DFT results

| compound | symmetry | functional | remark | result |
|---|---|---|---|---|
| B2 ZrRu | - | LDA | - | unit cell volume 33.26 Å³; number of formula units Z 1 |
| Al<sub>2</sub>AmCl<sub>8</sub> (aluminum americium chloride) | P2/c | r²SCAN+rVV10 | - | unit cell volume (22 atoms) 590.0 Å³ |
| TlBiSe<sub>2</sub> (thallium bismuth selenide) | P6<sub>3</sub>/mmc | r²SCAN+rVV10 | - | unit cell volume (Z = 2) 235.8 Å³ |
| AgZnGaSe<sub>3</sub> (silver zinc gallium selenide) | Cm | HSE06 | - | unit cell volume 293.9 Å³; number of atoms in the cell 12 |
| IrCo<sub>2</sub>NiSi<sub>4</sub> (iridium cobalt nickel silicide) | Pm | MACE-MPA-0 (machine-learned potential) | doubtful: it relaxed to a cell whose proportions differ from the given one's by over 8% | unit cell volume (8 atoms) 100.0 Å³ |
| NaLiSr<sub>2</sub>Br<sub>6</sub> (sodium lithium strontium bromide) | R3 | r²SCAN+rVV10 | - | unit cell volume (hexagonal axes) 930.9 Å³; number of formula units Z 3 |
| intermetallic PuSn<sub>3</sub> | Pm-3m | HSE06 | not the ground state | unit cell volume (Z = 1) 101.3 Å³ |
| RbC<sub>4</sub>H | R-3m | r²SCAN+rVV10 | - | unit cell volume (hexagonal axes, Z = 6) 592.9 Å³ |
| NbWO5 | C2/c | PBEsol | - | unit cell volume (Z = 4) 337.6 Å³; volume per atom 12.06 Å³ |
| orthorhombic AgInS<sub>2</sub> | - | MACE-MPA-0 (machine-learned potential) | - | unit cell volume 407.3 Å³; number of atoms in the cell 16 |
| Rb<sub>2</sub>PdSe<sub>2</sub> (rubidium palladium selenide) | Immm | r²SCAN+rVV10 | - | unit cell volume 288.3 Å³; number of atoms in the cell 10; volume per atom 28.83 Å³ |
| BaNbF6 | Fm-3m | PET-MAD-S 1.6 (machine-learned potential) | - | unit cell volume (Z = 4) 777.5 Å³ |